compound & space group & functional & result \\
\hline
CaAs & P$\bar{6}$2m, #189 & r²SCAN+rVV10 & convex hull distance ΔE$_{hull}$ 0.0 meV/atom; E$_{coh}$ per atom 3.93 eV atom⁻¹; ρ$_{calc}$ 3.67 g/cc \\
UO2(H3PO2)(H2PO2)2 & P212121 & HSE06 & computed bandgap 4.5 eV \\